{"compound": "tetragonal CoPtPdNi", "space_group": "P4mm", "method": "EAM (force field)", "unit cell volume (Z = 1) [Å³]": 51.60, "volume per atom [Å³]": 12.90}
{"compound": "tetragonal Pb4SnSe5", "space_group": "I4/mmm", "method": "GFN1-xTB (tight binding)", "unit cell volume (20 atoms) [Å³]": 504.4}
{"compound": "orthorhombic AgInBi", "space_group": "Imm2", "method": "DFT-PBEsol", "unit cell volume [Å³]": 144.5, "number of formula units Z": 2}
{"compound": "cubic LiMnPdSn", "space_group": "F-43m", "method": "DFT-r2SCAN", "unit cell volume [Å³]": 256.3, "number of formula units Z": 4}